Calculated properties

- Ga1 Ni2 S3 (Cm): PBEsol+DMFT electronic heat capacity coefficient γ 11.106 mJ/(mol K²)
- B1 Ba1 F3 O1 (P2_1/c): r²SCAN vibrational entropy (50 K) 13.2 J/(mol K), vibrational entropy (100 K) 41.4 J/(mol K), vibrational entropy (200 K) 91.2 J/(mol K), vibrational entropy (298 K) 130.8 J/(mol K), vibrational entropy (600 K) 215.4 J/(mol K), vibrational entropy (1000 K) 286.2 J/(mol K)
- glassy antimony-tellurium-selenium (35 at.% Sb, 30 at.% Te and 35 at.% Se): r²SCAN+rVV10 (remark: a learned potential made the glass) vibrational entropy at 300 K 5.74 k_B per atom, zero-point energy 19.4 meV/atom
- YCo4Ga8 (I4/mmm): r²SCAN energy above hull 43 meV/atom, cohesive energy 3.81 eV/atom, states at Fermi level 0.46 per eV per atom, unenhanced Sommerfeld coefficient 14.0 mJ/(mol K²), density 7.94 g/cm³
- Ag2 As1 S4 Tl1 (I222): r²SCAN vibrational entropy (50 K) 84.8 J/(mol K), vibrational entropy (100 K) 162.4 J/(mol K), vibrational entropy (200 K) 269.6 J/(mol K), vibrational entropy (298 K) 341.6 J/(mol K), vibrational entropy (600 K) 475.2 J/(mol K), vibrational entropy (1000 K) 576.0 J/(mol K)
- Al1 Ga6 Y2 (P-3m1): r²SCAN energy above hull 12 meV/atom, cohesive energy 3.72 eV/atom, states at Fermi level 0.29 per eV per atom, unenhanced Sommerfeld coefficient 6.03 mJ/(mol K²), density 6.11 g/cm³
- C2 N1 S3 Sc6 (C2/m): r²SCAN energy above hull 4 meV/atom, cohesive energy 6.19 eV/atom, states at Fermi level 0.18 per eV per atom, unenhanced Sommerfeld coefficient 5.0 mJ/(mol K²), density 3.76 g/cm³
- Ag1 In4 Sb1 Se8 (R3m): r²SCAN+rVV10 isochoric heat capacity (50 K) 155 J/(mol K), isochoric heat capacity (100 K) 266 J/(mol K), isochoric heat capacity (200 K) 323 J/(mol K), isochoric heat capacity (298 K) 337 J/(mol K), isochoric heat capacity (600 K) 346 J/(mol K), isochoric heat capacity (1000 K) 349 J/(mol K)
- Ba3 F16 Mg4 Sr1 (Cm): r²SCAN vibrational entropy (50 K) 60 J/(mol K), vibrational entropy (100 K) 182 J/(mol K), vibrational entropy (200 K) 430 J/(mol K), vibrational entropy (298 K) 622 J/(mol K), vibrational entropy (600 K) 1008 J/(mol K), vibrational entropy (1000 K) 1306 J/(mol K)
- LaPt5Sb (R-3): r²SCAN energy above hull 8 meV/atom, cohesive energy 5.77 eV/atom, states at Fermi level 0.41 per eV per atom, unenhanced Sommerfeld coefficient 6.79 mJ/(mol K²), density 15.57 g/cm³, formation energy with spin-orbit coupling -0.749 eV/atom
- Se1 Te1 Ti1 (P2/m): r²SCAN+rVV10 energy above hull 15 meV/atom, cohesive energy 4.44 eV/atom, states at Fermi level 0.30 per eV per atom, unenhanced Sommerfeld coefficient 2.10 mJ/(mol K²), density 5.67 g/cm³, formation energy with spin-orbit coupling -1.060 eV/atom; vs lab value: Se1 Te1 Ti1 (CdI2 type, P-3m1): density = 5.79 g/cm³ (X-ray diffraction)
- Mg2Ag3Zn (Cmmm): r²SCAN energy above hull 11 meV/atom, cohesive energy 2.40 eV/atom, states at Fermi level 0.23 per eV per atom, unenhanced Sommerfeld coefficient 3.24 mJ/(mol K²), density 7.07 g/cm³
- Re3 Ti3 W2 (Immm): r²SCAN, harmonic, at constant volume harmonic heat capacity at 298 K by r2SCAN 183.2 J/(mol K)
- Ga2 Nb1 (Pnma): r²SCAN energy above hull 0.0 meV/atom, cohesive energy 4.41 eV/atom, states at Fermi level 0.33 per eV per atom, unenhanced Sommerfeld coefficient 2.31 mJ/(mol K²), density 8.01 g/cm³
- Cd5 S1 Se4 (P3m1): r²SCAN+rVV10 isochoric heat capacity (50 K) 106 J/(mol K), isochoric heat capacity (100 K) 180 J/(mol K), isochoric heat capacity (200 K) 227 J/(mol K), isochoric heat capacity (298 K) 239 J/(mol K), isochoric heat capacity (600 K) 247 J/(mol K), isochoric heat capacity (1000 K) 248 J/(mol K)
- Ag13Ga2 (P-1): r²SCAN energy above hull 11 meV/atom, cohesive energy 2.86 eV/atom, states at Fermi level 0.26 per eV per atom, unenhanced Sommerfeld coefficient 9.3 mJ/(mol K²), density 9.99 g/cm³
- Au6 Ba2 Pd1 Pt1 (C2/m): r²SCAN energy above hull 36 meV/atom, cohesive energy 3.99 eV/atom, states at Fermi level 0.25 per eV per atom, unenhanced Sommerfeld coefficient 5.9 mJ/(mol K²), density 11.94 g/cm³, formation energy with spin-orbit coupling -0.548 eV/atom
- Ir2 Mn1 Ti1 (Fm-3m): r²SCAN energy above hull 0.0 meV/atom, cohesive energy 6.32 eV/atom, states at Fermi level 0.12 per eV per atom, unenhanced Sommerfeld coefficient 1.12 mJ/(mol K²), density 13.97 g/cm³, formation energy with spin-orbit coupling -0.763 eV/atom
- C14 TiZn2(10-10) (P6_3/mmc), slab thickness = 4.3 Å: PBEsol+DMFT electronic heat capacity coefficient γ 16.827 mJ/(mol K²)
- Heusler Ru2HfSn (Fm-3m): r²SCAN vibrational entropy (50 K) 8.4 J/(mol K), vibrational entropy (100 K) 38.0 J/(mol K), vibrational entropy (200 K) 91.2 J/(mol K), vibrational entropy (298 K) 128.0 J/(mol K), vibrational entropy (600 K) 195.6 J/(mol K), vibrational entropy (1000 K) 246.0 J/(mol K)
- TiPd8Zn2 (C2/m): r²SCAN energy above hull 52 meV/atom, cohesive energy 4.14 eV/atom, states at Fermi level 0.56 per eV per atom, unenhanced Sommerfeld coefficient 14.5 mJ/(mol K²), density 10.64 g/cm³
- Pr3Cu2CmO8 (P4mm): r²SCAN energy above hull 0.0 meV/atom, states at Fermi level 0.18 per eV per atom, unenhanced Sommerfeld coefficient 0.52 ×10⁻⁴ k_B/K per atom, density 7.93 g/cm³, net moment without 4f moments 0.00 μB per formula unit
- Ag4 Pd7 (C2/m): PBEsol+DMFT electronic heat capacity coefficient γ 22.14 mJ/(mol K²)
- Pt1 Zr4 (I4/mmm): r²SCAN energy above hull 71 meV/atom, cohesive energy 6.12 eV/atom, states at Fermi level 0.96 per eV per atom, unenhanced Sommerfeld coefficient 11.30 mJ/(mol K²), density 8.75 g/cm³, formation energy with spin-orbit coupling -0.427 eV/atom
- La3Mg2Zn (P4/mmm): r²SCAN energy above hull 3 meV/atom, cohesive energy 2.97 eV/atom, states at Fermi level 0.97 per eV per atom, unenhanced Sommerfeld coefficient 13.74 mJ/(mol K²), density 4.94 g/cm³
- Ag1 Rh1 S2 (P2_1/m): r²SCAN isochoric heat capacity (50 K) 24.4 J/(mol K), isochoric heat capacity (100 K) 47.6 J/(mol K), isochoric heat capacity (200 K) 77.2 J/(mol K), isochoric heat capacity (298 K) 88.4 J/(mol K), isochoric heat capacity (600 K) 96.8 J/(mol K), isochoric heat capacity (1000 K) 98.8 J/(mol K)
- BaZnO2 (Cmcm): r²SCAN isochoric heat capacity (50 K) 21.6 J/(mol K), isochoric heat capacity (100 K) 48.8 J/(mol K), isochoric heat capacity (200 K) 76.0 J/(mol K), isochoric heat capacity (298 K) 86.8 J/(mol K), isochoric heat capacity (600 K) 96.0 J/(mol K), isochoric heat capacity (1000 K) 98.4 J/(mol K)
- La4 Rh1 Sn1 (C2/c): r²SCAN energy above hull 94 meV/atom, cohesive energy 4.68 eV/atom, states at Fermi level 0.79 per eV per atom, unenhanced Sommerfeld coefficient 11.22 mJ/(mol K²), density 6.77 g/cm³, formation energy with spin-orbit coupling -0.606 eV/atom
- Am1 Ba1 Mn2 O5 (P4/mmm): r²SCAN+U energy above hull 0.0 meV/atom, states at Fermi level 0.14 per eV per atom, unenhanced Sommerfeld coefficient 2.88 mJ/(mol K²), density 7.83 g/cm³, formation energy with spin-orbit coupling -2.698 eV/atom
- ZnSbF7 (Imma): r²SCAN isochoric heat capacity (50 K) 51.3 J/(mol K), isochoric heat capacity (100 K) 99.9 J/(mol K), isochoric heat capacity (200 K) 155.7 J/(mol K), isochoric heat capacity (298 K) 183.6 J/(mol K), isochoric heat capacity (600 K) 211.5 J/(mol K), isochoric heat capacity (1000 K) 219.6 J/(mol K)
- Fe1 Si3 Zr2 (P6_3/mmc): PBEsol+DMFT electronic heat capacity coefficient γ 11.976 mJ/(mol K²)
- Mg1 Sn1 Zr2 (I4/mmm): r²SCAN energy above hull 66 meV/atom, cohesive energy 4.45 eV/atom, states at Fermi level 0.53 per eV per atom, unenhanced Sommerfeld coefficient 4.96 mJ/(mol K²), density 6.23 g/cm³, formation energy with spin-orbit coupling -0.361 eV/atom